Simulation summary

Rb2CeCl8 (space group C2/m, No. 12) / r2SCAN+rVV10 / density: 2.78 g/cm³
Sr$_2$BiScO$_6$ (space group #14) / r²SCAN / density: 6.31 g/cm³ / energy above competing phases: -57 meV/atom / cohesive energy: 5.37 eV/atom